1. GdBi2O4Cl [P4/mmm, No. 123]: PBE0 max. atomic spin moment ms 6.902 μB
2. TmNi2Si2 [I4/mmm, No. 139]: r2SCAN Tm 5d contribution to N(EF) in states per eV per Tm atom 0.65, Ni 3d contribution to N(EF) in states per eV per Ni atom 0.72, Si 3p contribution to N(EF) in states per eV per Si atom 0.32
3. ordered Ba0.5Ca0.5Ge2 [Immm, No. 71]: r2SCAN shortest Ge–Ge bond length 2.52 Å, minimum Ca–Ge interatomic distance 3.23 Å, minimum Ba–Ge interatomic distance 3.49 Å
4. Ba3Al2N4 [Pnna]: HSE06 ε_inf 5.52, refr. index 2.35, Δn 0.043, sub-bandgap reflectance 0.162, optical polarizability 22.9 Å³ per formula unit
5. YIrSn [Pnma], Pt substituting for Ir, 1 in 8: optB88-vdW (remark: doubtful: it includes the strain energy of another functional's geometry) energy of substitution -0.81 eV
6. Y2ZrPd5Al2 [P4/mbm, No. 127]: r2SCAN Y 4d contribution to N(EF) in states per eV per Y atom 0.75, Zr 4d contribution to N(EF) in states per eV per Zr atom 0.90, Pd 4d contribution to N(EF) in states per eV per Pd atom 0.23, Al 3p contribution to N(EF) in states per eV per Al atom 0.44
7. Rb2CuBr2Cl2 [Cmce], at 300 K: r2SCAN+rVV10 κL ∥ a (within one 100 nm grain) 0.43 W/m-K, b-axis κph within one 100 nm crystallite 0.84 W/m-K, grain-interior phonon thermal conductivity parallel to c at 100 nm grain size 0.87 W/m-K
8. Nd3GaO6 [Cmc21, No. 36]: r2SCAN (remark: signs depend on the cell's orientation) ionic contribution to the clamped EO tensor element r33 1.41 pm/V, ionic contribution to the clamped EO tensor element r51 -0.94 pm/V, ionic contribution to the clamped EO tensor element r23 -1.01 pm/V, ionic contribution to the clamped EO tensor element r13 -0.83 pm/V, ionic contribution to the clamped EO tensor element r42 -0.61 pm/V